With r2SCAN, we obtain for Ti1 V1 W1 [#156] an energy above the convex hull of 39 meV per atom, a cohesive energy of the solid of 5.79 eV atom⁻¹, a DOS(EF) of 0.89 per eV per atom, a bare electronic specific heat coefficient γ of 6.33 mJ/(mol K²), a mass per unit volume of 10.17 g cm⁻³ and a formation energy with SOC of -0.007 eV atom⁻¹.